Computed values

SrPd2GaSi in P4/nmm, neutral Si vacancy, 40-atom cell | r2SCAN | average outward breathing displacement of the defect's nearest neighbours: 0.281 Å | largest displacement of a host atom: 0.582 Å
InGa5AsSb5 in P3m1, trigonal, Sb_Ga^{×} center (site 5 of 5), cell size N_atoms = 36 | r2SCAN | average outward breathing displacement of the defect's nearest neighbours: 0.272 Å | largest displacement of a host atom: 0.281 Å